Computed values

Crystal; Symmetry; Functional; Result
BaPt3Ga2; P6/mmm, hexagonal; LDA; cell volume (Z = 1) 109.4 Å³
K2TiSi6O15; P2_1, monoclinic; r²SCAN; unit cell volume (Z = 2) 653.3 Å³
Pt2SnPb; P-6m2, hexagonal; WC; conventional cell volume (4 atoms) 84.96 Å³
Ba3SrBi2S; Immm, orthorhombic; AM05; unit cell volume (Z = 2) 583.3 Å³
KLi3H8N4; I-4, tetragonal; PBEsol; "unit-cell volume 331.3 Å³; number of formula units Z 2; volume per atom 10.35 Å³"
ordered In0.625Ga0.375Te0.375Se0.625; Cm, monoclinic; SevenNet-l3i5+D3(BJ) (machine-learned potential); "cell volume 962.1 Å³; number of atoms in the cell 32"
Hf3SnSe8; P-3m1, trigonal; rVV10; "unit cell volume 316.1 Å³; number of formula units Z 1; volume per atom 26.35 Å³"
Cu2B2S2TeSe; C2; r2SCAN+SOC; "unit cell volume 263.9 Å³; number of atoms in the cell 16; volume per atom 16.49 Å³"